Computed values

bilayer CaHBr
functional: r2SCAN+rVV10
remark: this method failed a lab check: normal stiffness
normal stiffness per unit area: 34.0 GPa/nm

bilayer of NaSnPO3F(OH)
functional: r2SCAN+rVV10
remark: this method failed a lab check: normal stiffness
normal stiffness per unit area: 84.2 GPa/nm